First-principles data

| Formula | Space group | System | Theory | Absorption coefficient at 589 nm [per μm] | Limiting solar efficiency of a film 500 nm thick [%] | Electronic permittivity by independent particles |
|---|---|---|---|---|---|---|
| perovskite LaVO₃ | Pnma, no. 62 | gap: own, wavelength: 589, thickness: 500 | r²SCAN+U with independent particles and r²SCAN+U's gap | 0.74 | 25.5 | 6.45 |